LiSrP (No. 187), -2.4% isotropic strain within the (11-20) plane by DFT-LDA -> frequency of the lowest Γ-point optical mode (negative values denote imaginary frequencies) 151.3 1/cm
Hf4O (No. 64) by r2SCAN meta-GGA -> mean atomic volume 18.2 Å³ per atom